crystal & symmetry & method & result & experiment \\
\hline
monoclinic NaH$_3$Se$_2$O$_6$ & P2$_1$/c & DFT-r2SCAN & E$_{hull}$ 0.0 meV atom⁻¹; cohesive energy per atom 3.59 eV/atom; crystal density 3.24 g cm⁻³ & density = 3.2 g/cm³ (298 K, directly measured density) \\
orthorhombic NbVPd$_4$ & Pmmm & DFT-r2SCAN & magnitude of the V quadrupole coupling constant 2.66 MHz; max. NQR freq. (V) 0.526 MHz & - \\